{"formula": "monoclinic CsK3Au2Bi2", "sg": "Pm", "xc": "MACE-MPA-0+D3(BJ) (machine-learned potential)", "unit-cell volume [Å³]": 289.7, "number of formula units Z": 1}
{"formula": "orthorhombic K2LiVS4", "sg": "Fddd", "xc": "GGA-PBEsol", "unit-cell volume (64 atoms) [Å³]": 1593}
{"formula": "trigonal Ag2Te", "sg": "P-3m1", "xc": "GGA-PBE", "unit-cell volume (Z = 6) [Å³]": 1111}
{"formula": "Bi4Se3O4", "sg": "Amm2", "xc": "SevenNet-l3i5 (machine-learned potential)", "unit-cell volume [Å³]": 443.2, "number of atoms in the cell": 22, "volume per atom [Å³]": 20.14}
{"formula": "orthorhombic Mg3OSe2", "sg": "Immm", "xc": "TPSS", "unit-cell volume (Z = 2) [Å³]": 202.6, "volume per atom [Å³]": 16.88}
{"formula": "tetragonal MgIrNiGa", "sg": "I-4m2", "xc": "GGA-PBEsol", "unit-cell volume [Å³]": 106.7, "number of formula units Z": 2}
{"formula": "monoclinic CsPdAgAs2", "sg": "P21/m", "xc": "r²SCAN", "unit-cell volume [Å³]": 296.1, "number of atoms in the cell": 10, "volume per atom [Å³]": 29.61}
{"formula": "ZrPbSi2O8", "sg": "Pmmm", "xc": "GGA-PBE", "unit-cell volume [Å³]": 133.8, "number of formula units Z": 1}
{"formula": "hexagonal Li2MgSb", "sg": "P63/mmc", "xc": "GGA-PBEsol", "unit-cell volume (8 atoms) [Å³]": 173.5}
{"formula": "trigonal Tl3Fe2Cl9", "sg": "P-3m1", "xc": "r2SCAN+U+rVV10", "unit-cell volume [Å³]": 344.1, "number of formula units Z": 1}
{"formula": "GaB2P3O12", "sg": "C2", "xc": "r²SCAN", "unit-cell volume (36 atoms) [Å³]": 418.0}
{"formula": "Heusler ScNi2Al", "xc": "r²SCAN", "unit-cell volume [Å³]": 216.5, "number of atoms in the cell": 16}
{"formula": "tetragonal VRuMn2", "sg": "P4/mmm", "xc": "PET-OMat-S (machine-learned potential)", "remark": "not the ground state", "unit-cell volume (Z = 1) [Å³]": 52.03}
{"formula": "CdS", "sg": "Cmc21", "xc": "Stillinger-Weber (force field)", "unit-cell volume (Z = 8) [Å³]": 397.3, "volume per atom [Å³]": 24.83}
{"formula": "cubic In3BN4", "sg": "P-43m", "xc": "GGA-PBEsol", "unit-cell volume [Å³]": 99.26, "number of formula units Z": 1, "volume per atom [Å³]": 12.41}
{"formula": "MgPtCdGa", "sg": "P-3m1", "xc": "r²SCAN", "unit-cell volume [Å³]": 144.4, "number of formula units Z": 2}